Calculated properties

Mo2Fe3Ge in R-3m / r²SCAN / number of electrons in occupied 4d states per Mo atom: 5.4 / occupied Mo 4d band center relative to the Fermi level: -2.51 eV / number of electrons in occupied 3d states per Fe atom: 6.7 / occupied Fe 3d band center relative to the Fermi level: -2.89 eV / number of electrons in occupied 4s states per Ge atom: 1.3 / occupied Ge 4s band center relative to the Fermi level: -10.33 eV
MnTaS4 in P2/m / r2SCAN+rVV10 / C46: -1.3 GPa